crystal, symmetry, system, functional, remark, result
SrCa2Pd6PtB2, R-3m, -, r²SCAN, -, plasma energy 2.84 eV; r.m.s. Fermi speed 4.82 ×10⁵ m/s; product of electrical resistivity ρ and carrier mean free path λ 31.3 ×10⁻¹⁶ Ω m²; plasma frequency along the direction where it is lowest 2.37 eV; maximum Drude plasma frequency 3.59 eV; ρ0λ along the best axis 21.3 ×10⁻¹⁶ Ω m²
B1 P1 S4, "I222, no. 23", Be dopant on a B site, DD-RSH-CAM, further charges may be stable, acceptor level (0/-) above Ev 1.03 eV; acceptor level (0/-) below Ec 2.92 eV
BaCdSb2, I4/mmm, "(001) surface, ending in half a plane of Ba over Sb and, on the other side, ending in half a plane of Ba over 2 Sb", r2SCAN+rVV10, -, "averaged surface energy E_surf 0.76 J/m2; average of the principal surface stresses (mean of both faces, tension positive) -0.6 N/m"
Ni5 Sn1 Zn2, "I4/mmm, no. 139", -, r²SCAN, -, "unscreened intraband plasma energy 4.86 eV; minimum principal-axis bare plasma energy ħω_p,min 4.38 eV; first (lowest) plasmon energy 15.51 eV; plasmonic FOM (−Re ε/Im ε) at 633 nm 0.60; solar absorptance at zero transmittance 39 %; visible light transmittance of a 10 nm film 36 %"